Computed values

crystal	space group	theory	result
orthorhombic LuGeNO<sub>2</sub>	Imma	MACE-MPA-0+D3(BJ) (machine-learned potential)	cell volume V (Z = 4) 208.7 Å³
monoclinic Ga<sub>2</sub>Ge<sub>2</sub>O<sub>7</sub>	C2/c	DFT (r2SCAN)	cell volume V (44 atoms) 531.8 Å³
rhombohedral GaB<sub>4</sub>NP<sub>4</sub>	R3m	DFT (r2SCAN)	cell volume V (hexagonal axes, Z = 3) 359.7 Å³; volume per atom 11.99 Å³
SrLa2O4	Cmcm	DFT (r2SCAN)	cell volume V (28 atoms) 487.1 Å³; volume per atom 17.40 Å³